Computed values

formula  space group  theory  remark  result
ZrS2  I41/amd  PBE+D3(BJ)  -  unit cell volume (12 atoms) 273.7 Å³
Si7Ge  Cm  GFN1-xTB (tight binding)  -  unit cell volume 356.8 Å³; number of formula units Z 2; volume per atom 22.30 Å³
Zn3SiGe2P6  C2  DFT-r2SCAN  -  unit cell volume 468.5 Å³; number of atoms in the cell 24
Mg₂TiPb  P4/mmm  DFT-r2SCAN  -  unit cell volume (4 atoms) 81.96 Å³
SnAs₄Se₇  P3̄m1  rev-vdW-DF2  -  unit cell volume 283.5 Å³; number of atoms in the cell 12
La₄Co₃Si₃  Amm2  DFT-r2SCAN  -  unit cell volume (20 atoms) 445.8 Å³
Y₃CuAg₂  P4/mmm  PET-OMAD-S (machine-learned potential)  -  unit cell volume 131.9 Å³; number of atoms in the cell 6
TiMoCr2  Fm-3m  revPBE  -  unit cell volume 221.4 Å³; number of atoms in the cell 16
W₂CO  P6̄m2  SevenNet-0 (machine-learned potential)  -  unit cell volume 45.70 Å³; number of atoms in the cell 4
TlGaTe₂  C2/c  DFT-HSE06  -  unit cell volume (64 atoms) 2298 Å³
famatinite-type In₀.₇₅Ga₀.₂₅As  I4̄2m  DFT-PBEsol  -  unit cell volume 428.0 Å³; number of atoms in the cell 16
Ag₂Be₂SnS₅  Cc  r2SCAN+rVV10  -  unit cell volume 776.0 Å³; number of atoms in the cell 40
C₄H₁₈CaCl₂O₈  C2/c  r2SCAN+rVV10  -  unit cell volume 1189 Å³; number of atoms in the cell 132
In₂IrO₆  Pnnm  DFT-r2SCAN  -  unit cell volume 238.7 Å³; number of atoms in the cell 18; volume per atom 13.26 Å³
β-Ge3N4  P63/m  revPBE  -  unit cell volume 184.4 Å³; number of formula units Z 2; volume per atom 13.17 Å³
Ca2PtO4  Cmmm  DFT-r2SCAN  -  unit cell volume 203.5 Å³; number of atoms in the cell 14; volume per atom 14.54 Å³
V₂Co  I4/mcm  DFT-PBEsol  -  unit cell volume 146.4 Å³; number of atoms in the cell 12
Sr₃PbGe₂Se₈  C2  PET-OMAD-S (machine-learned potential)  -  unit cell volume 780.0 Å³; number of formula units Z 2
Nb₃V₃RhGa  R3  DFT-r2SCAN  -  unit cell volume (hexagonal axes) 367.1 Å³; number of atoms in the cell 24
SnWS₂Te₂  P3m1  rVV10  -  unit cell volume 156.5 Å³; number of formula units Z 1; volume per atom 26.09 Å³
CsIn₂NpBr₆  R3  r2SCAN+rVV10  -  unit cell volume (hexagonal axes) 1162 Å³; number of atoms in the cell 30
Mg₂Zn₂S₃Te  Amm2  DFT-PBEsol  -  unit cell volume (16 atoms) 368.4 Å³; volume per atom 23.02 Å³
ordered W₀.₅Mo₀.₅Co₃  P6̄m2  DFT-PBEsol  -  unit cell volume (8 atoms) 89.43 Å³; volume per atom 11.18 Å³
ThCoSi₂  Cmcm  DFT-r2SCAN  -  unit cell volume 275.0 Å³; number of atoms in the cell 16; volume per atom 17.19 Å³
Ta4RhNi  I422  MACE-MPA-0 (machine-learned potential)  -  unit cell volume 197.7 Å³; number of atoms in the cell 12; volume per atom 16.47 Å³
MgPd5As  P4/mmm  r2SCAN-L  -  unit cell volume (Z = 1) 112.6 Å³
BeMn₃S₄  Cm  SevenNet-0+D3(BJ) (machine-learned potential)  doubtful  unit cell volume (16 atoms) 269.2 Å³
CsRbPb₂STe₂  Cm  TPSS  -  unit cell volume (Z = 2) 627.3 Å³
La₄Pt₄Bi₃Sb  Imm2  DFT-r2SCAN  -  unit cell volume 635.5 Å³; number of formula units Z 2
Mn₅Fe  Cmmm  DFT-r2SCAN  -  unit cell volume (12 atoms) 162.1 Å³
Pb₃O₂I₂  Pnma  DFT-r2SCAN  -  unit cell volume (Z = 4) 836.6 Å³
CaCdGa₃  I4̄m2  DFT-PBEsol  -  unit cell volume (Z = 2) 204.9 Å³; volume per atom 20.49 Å³